Simulation summary

Q: What does optB86b-vdW give for L12-ordered Au$_{3}$Cu?
A: The volume of the unit cell is 64.62 Å³ and the number of atoms in the cell is 4.

Task: estimate the SevenNet-0 (machine-learned potential) result for hexagonal potassium ytterbium selenide [P6$_{3}$/mmc, #194] (remark: doubtful: it relaxed to a cell whose proportions differ from the given one's by over 8%).
Answer: volume of the unit cell 248.2 Å³, number of formula units Z 2 and volume per atom 31.02 Å³

Q: What does MACE-MPA-0 (machine-learned potential) give for tetragonal Ba$_{4}$CuAgSb$_{2}$O$_{8}$ [I4/mmm, #139]?
A: The volume of the unit cell is 630.8 Å³, the number of formula units Z is 2 and the volume per atom is 19.71 Å³.

Q: What does r2SCAN+rVV10 give for cubic MnCr$_{2}$Te$_{4}$ [Fd-3m, #227]?
A: The volume of the unit cell (56 atoms) is 1507 Å³.

Q: What does DFT-LDA give for triclinic Si$_{2}$Se$_{3}$S [P1, #1]?
A: The volume of the unit cell (6 atoms) is 153.5 Å³.

Task: estimate the r²SCAN result for HfTi6Nb [Amm2].
Answer: volume of the unit cell 288.6 Å³, number of formula units Z 2 and volume per atom 18.04 Å³

Q: What does r²SCAN give for rhombohedral Nb$_{3}$Mo$_{3}$GaGe [R3, #146]?
A: The volume of the unit cell (hexagonal axes) is 384.4 Å³, the number of formula units Z is 3 and the volume per atom is 16.02 Å³.

Q: What does r²SCAN give for rhombohedral CaGdO$_{2}$ [R-3m, #166]?
A: The volume of the unit cell (hexagonal axes) is 169.2 Å³ and the number of atoms in the cell is 12.

Q: What does r²SCAN give for tetragonal Ca$_{2}$AlO$_{4}$ [I4/mmm, #139]?
A: The volume of the unit cell (Z = 2) is 160.2 Å³.

Q: What does r2SCANh give for tetragonal LiSrLaH$_{6}$ [I4mm, #107]?
A: The volume of the unit cell is 198.4 Å³ and the number of formula units Z is 2.

Task: estimate the r2SCAN+D3(BJ) result for monoclinic HfSnPtS$_{6}$ [Cm, #8].
Answer: volume of the unit cell (18 atoms) 384.0 Å³

Task: estimate the r2SCAN+D4 result for tetragonal Cs$_{2}$MgH$_{4}$ [I4/mmm, #139].
Answer: volume of the unit cell (Z = 2) 267.3 Å³

Task: estimate the GGA-PBEsol result for tetragonal ScNbGa$_{2}$ [P4/mmm, #123].
Answer: volume of the unit cell 67.42 Å³, number of formula units Z 1 and volume per atom 16.85 Å³

Q: What does DFT-LDA give for SnGeBi2S5 [R3m]?
A: The volume of the unit cell (hexagonal axes, 27 atoms) is 639.9 Å³ and the volume per atom is 23.70 Å³.

Task: estimate the DFT-LDA result for cubic dipotassium hexafluoronickelate [Fm-3m, #225].
Answer: volume of the unit cell 465.3 Å³ and number of atoms in the cell 36

Task: estimate the MACE-MPA-0 (machine-learned potential) result for monoclinic In$_{3}$P$_{2}$As [Cm, #8].
Answer: volume of the unit cell 661.9 Å³, number of formula units Z 4 and volume per atom 27.58 Å³

Task: estimate the r²SCAN result for orthorhombic MgIn$_{2}$AlSn$_{2}$ [Ibam, #72].
Answer: volume of the unit cell 602.2 Å³, number of atoms in the cell 24 and volume per atom 25.09 Å³

Task: estimate the PET-OMat-S (machine-learned potential) result for monoclinic TiSSe [Cm, #8].
Answer: volume of the unit cell 510.0 Å³, number of formula units Z 8 and volume per atom 21.25 Å³

Q: What does r2SCAN+D3(BJ) give for rhombohedral Ca$_{2}$TlIO$_{6}$ [R3, #146]?
A: The volume of the unit cell (hexagonal axes, 30 atoms) is 458.7 Å³.

Q: What does r²SCAN give for monoclinic potassium lutetium double tungstate?
A: The volume of the unit cell (Z = 4) is 616.8 Å³.

Q: What does rev-vdW-DF2 give for tetragonal CdSnO$_{2}$ [P4/nmm, #129]?
A: The volume of the unit cell is 131.5 Å³, the number of formula units Z is 2 and the volume per atom is 16.44 Å³.

Q: What does SevenNet-0 (machine-learned potential) give for trigonal CsScS$_{2}$O$_{8}$ [P-3m1, #164]?
A: The volume of the unit cell is 215.4 Å³ and the number of formula units Z is 1.

Task: estimate the PET-OMat-S (machine-learned potential) result for cubic SrAg$_{5}$ [F-43m, #216].
Answer: volume of the unit cell (24 atoms) 515.2 Å³ and volume per atom 21.47 Å³

Q: What does PET-OMat-S (machine-learned potential) give for monoclinic Sn$_{2}$GeCSi$_{8}$ [Cm, #8]?
A: The volume of the unit cell is 534.7 Å³ and the number of atoms in the cell is 24.

Task: estimate the r²SCAN result for hexagonal NbCoZn [P-62m, #189].
Answer: volume of the unit cell 125.1 Å³, number of formula units Z 3 and volume per atom 13.90 Å³

Q: What does r2SCAN+rVV10 give for cubic Ca$_{12}$Bi$_{4}$N$_{3}$S [Im-3m, #229]?
A: The volume of the unit cell (40 atoms) is 983.2 Å³ and the volume per atom is 24.58 Å³.

Q: What does r²SCAN give for orthorhombic Zr$_{2}$Co$_{2}$Zn [Immm, #71]?
A: The volume of the unit cell (10 atoms) is 158.4 Å³.

Q: What does r²SCAN give for orthorhombic ZrTiSi$_{4}$ [F222, #22]?
A: The volume of the unit cell is 368.7 Å³ and the number of formula units Z is 4.

Task: estimate the PET-MAD-S 1.6 (machine-learned potential) result for Ba4Pt8As3P [C222].
Answer: volume of the unit cell 881.6 Å³, number of formula units Z 2 and volume per atom 27.55 Å³

Task: estimate the LAK result for Fe3Al2Si3O12 [Ia-3d].
Answer: volume of the unit cell 1554 Å³, number of formula units Z 8 and volume per atom 9.710 Å³

Q: What does r²SCAN give for GdRh2Zn [Fm-3m]?
A: The volume of the unit cell is 266.9 Å³, the number of formula units Z is 4 and the volume per atom is 16.68 Å³.

Q: What does GGA-PBEsol give for orthorhombic FeNiB$_{2}$ [Pmn2$_{1}$, #31]?
A: The volume of the unit cell (8 atoms) is 61.39 Å³.